DFT results

According to r²SCAN, MgHfF6 in Fm-3m has a ρ of 4.18 g/cm³, an E_hull (compound itself excluded from the hull) of -10 meV/atom and an E_coh of 5.66 eV/atom.
According to r²SCAN, TaWRh4Ni2 in Amm2 (3 + 3 superlattice) has a ρ of 13.73 g/cm³, an average distance from each atom to its closest neighbor of 2.616 angstrom, a length of lattice vector a of 12.87 angstrom, a b lattice parameter of 5.412 angstrom, a unit-cell parameter c of 9.315 angstrom and an average distance from Ta to its 12 nearest neighbors of 2.691 angstrom.
According to r²SCAN, Fe5GaAl2 in P4/mmm has a ρ of 6.65 g/cm³, an E_hull (compound itself excluded from the hull) of 90 meV/atom, an E_coh of 4.28 eV/atom and an electronic DOS g(EF) of 0.55 per eV per atom.
According to r²SCAN, La5GaSn2 in I4/mcm has a ρ of 6.38 g/cm³.
At the r²SCAN level, Zr4Cu3 in I4/mmm shows a ρ of 7.25 g/cm³, an E_hull (compound itself excluded from the hull) of 30 meV/atom, an E_coh of 5.04 eV/atom and an electronic DOS g(EF) of 0.65 per eV per atom.
According to r2SCAN+rVV10, X2-Sc2SiO5 has a ρ of 3.54 g/cm³, an E_hull (compound itself excluded from the hull) of 16 meV/atom and an E_coh of 7.04 eV/atom. Experimentally, it has a density of 3.52 g/cm³ (monoclinic C2/c, single crystal).
At the rVV10 level, C24H15BiF6O8S8 in P-1 shows a ρ of 2.380 g/cm³, an average distance from each atom to its closest neighbor of 1.366 angstrom, a length of lattice vector a of 7.259 angstrom, a b lattice parameter of 10.47 angstrom, a unit-cell parameter c of 10.47 angstrom and an average of the 6 shortest interatomic distances from the Bi site of 2.298 angstrom.
At the r²SCAN level, CSi7 in R3 shows a ρ of 2.730 g/cm³, an average distance from each atom to its closest neighbor of 2.092 angstrom, a length of lattice vector a of 8.827 angstrom, a unit-cell parameter c of 5.642 angstrom and an average of the 4 shortest interatomic distances from the C site of 1.981 angstrom.
At the r2SCAN+rVV10 level, NiTi2Te5 in Pm shows a ρ of 6.44 g/cm³, an E_hull (compound itself excluded from the hull) of 10 meV/atom, an E_coh of 4.08 eV/atom and an electronic DOS g(EF) of 0.39 per eV per atom.
At the r²SCAN level, BeInGaSnAs4 in I-4 shows a ρ of 5.33 g/cm³, an E_hull (compound itself excluded from the hull) of 11 meV/atom and an E_coh of 3.28 eV/atom.
According to r2SCAN+rVV10, non-crystalline Ge22Te46Se32 (remark: a learned potential made the glass) has a mass density of 4.965 g/cm³, a modulus of elasticity in tension of 18.320 GPa, a mean coordination number ⟨r⟩ of 2.487, an average nearest-neighbor bond length of 2.557 angstrom and a formation energy relative to the pure elements of -0.043 eV/atom.
At the r²SCAN level, Mg2CdS3 in Cmc21 shows a ρ of 3.02 g/cm³, an E_hull (compound itself excluded from the hull) of 15 meV/atom and an E_coh of 3.60 eV/atom.